When C10H10I2N2Pd in C2/m is calculated with HSE06+BSE, the energy of the first bright exciton is 2.256 eV.